Computed values

KTlTe2 in I4/mcm by HSE => volume of the conventional unit cell (16 atoms) 575.0 Å³
Co5Cu3 in Pmm2 by PET-OMat-S (machine-learned potential) => volume of the conventional unit cell 89.90 Å³, number of formula units Z 1, volume per atom 11.24 Å³
Ca3BN3 in No. 123 by r2SCAN+rVV10 => volume of the conventional unit cell 101.0 Å³, number of formula units Z 1, volume per atom 14.43 Å³
TaW3BeB3 in No. 25 by r²SCAN => volume of the conventional unit cell 86.32 Å³, number of atoms in the cell 8
CuCr5Se8 in No. 216 by PET-OMat-S (machine-learned potential) => volume of the conventional unit cell 1162 Å³, number of formula units Z 4, volume per atom 20.75 Å³
TiMnFe in No. 74 by r²SCAN => volume of the conventional unit cell 161.4 Å³, number of formula units Z 4
NaSrSb in F-43m by PET-MAD-S 1.6 (machine-learned potential) => volume of the conventional unit cell 441.7 Å³, number of formula units Z 4
Y2Cr2C3 in No. 12 by r²SCAN => volume of the conventional unit cell 193.9 Å³, number of atoms in the cell 14